Calculated properties

Crystal & Space group & Method & Result \\
\hline
rutile HfO2 & P42/mnm & CHGNet 0.3.0 (machine-learned potential) & conventional cell volume 76.33 Å³; number of formula units Z 2; volume per atom 12.72 Å³ \\
ZrHfS$_{3}$Te & P3m1, trigonal & r2SCAN+rVV10 & conventional cell volume 148.6 Å³; number of atoms in the cell 6; volume per atom 24.76 Å³ \\
Sc2Au2Ag3 & C2/m & PET-MAD-S 1.6 (machine-learned potential) & conventional cell volume (14 atoms) 255.3 Å³ \\
DyPtGe$_{2}$ (dysprosium platinum germanide) & Immm, orthorhombic & DFT-r2SCAN & conventional cell volume 614.7 Å³; number of formula units Z 8 \\
YBi$_{3}$S$_{6}$ (yttrium bismuth sulfide) & P2$_{1}$/m, monoclinic & r2SCAN+rVV10 & conventional cell volume 501.0 Å³; number of formula units Z 2; volume per atom 25.05 Å³ \\
vacancy-ordered double perovskite Rb2PdBr6 & Fm-3m & CHGNet 0.3.0+D3(BJ) (machine-learned potential) & conventional cell volume 1076 Å³; number of formula units Z 4; volume per atom 29.89 Å³ \\
Ru$_{4}$B$_{3}$ (ruthenium boride) & P6$_{3}$mc, hexagonal & DFT-r2SCAN & conventional cell volume (70 atoms) 744.8 Å³; volume per atom 10.64 Å³ \\
NaIn7Si4F24 & P-43m & PBE0 & conventional cell volume 619.2 Å³; number of formula units Z 1 \\
L10 NiCu & P4/mmm & DFT-PBEsol & conventional cell volume 21.52 Å³; number of formula units Z 1; volume per atom 10.76 Å³ \\
Fe2PdNiB4 & Pm & DFT (LDA) & conventional cell volume (8 atoms) 64.90 Å³ \\
nickel & Im$\bar{3}$m, cubic & DFT-PBEsol & conventional cell volume 20.91 Å³; number of atoms in the cell 2 \\
AuAg$_{2}$Sb$_{4}$ (gold silver antimonide) & C2/m, monoclinic & PET-OMAD-S (machine-learned potential) & conventional cell volume (14 atoms) 328.2 Å³ \\
bcc Si & Im-3m & DFT-HSE06 & conventional cell volume (2 atoms) 28.63 Å³; volume per atom 14.31 Å³ \\
La3SbO7 & Cmcm & DFT-r2SCAN & conventional cell volume (44 atoms) 674.5 Å³ \\
hollandite-type V$_{4}$RbO$_{8}$ & - & DFT-r2SCAN & conventional cell volume 293.3 Å³; number of formula units Z 2 \\
Li2SiTeO6 & R3 & r2SCAN+rVV10 & conventional cell volume (hexagonal axes, Z = 3) 261.6 Å³ \\
Ba$_{2}$ZnO$_{3}$ (barium zinc oxide) & P$\bar{3}$m1, trigonal & vdW-DF-C09 & conventional cell volume (Z = 1) 99.60 Å³ \\
Mn$_{2}$SiN$_{4}$ & Fd$\bar{3}$m, cubic & DFT-r2SCAN & conventional cell volume (Z = 8) 505.1 Å³; volume per atom 9.020 Å³ \\
Ba2ZnBi2 & Ibam & PET-MAD-S 1.6 (machine-learned potential) & conventional cell volume (Z = 4) 762.5 Å³ \\
Ni$_{3}$PdSiGe$_{3}$ & Pm, monoclinic & PET-OMat-S (machine-learned potential) & conventional cell volume 112.3 Å³; number of formula units Z 1; volume per atom 14.03 Å³ \\
19H-silicon carbide & - & Tersoff (force field) & conventional cell volume 393.5 Å³; number of formula units Z 19 \\
Cu-Ga compound Cu$_{5}$Ga$_{4}$ & P$\bar{1}$, triclinic & DFT-r2SCAN & conventional cell volume (9 atoms) 117.7 Å³ \\
CrHgO$_{2}$ (chromium mercury oxide) & R$\bar{3}$m, rhombohedral & PET-OMat-S (machine-learned potential) & conventional cell volume (hexagonal axes, 12 atoms) 164.5 Å³ \\
Hg6CdSeTeS5 & #8 & Stillinger-Weber (force field) & conventional cell volume 743.3 Å³; number of atoms in the cell 28 \\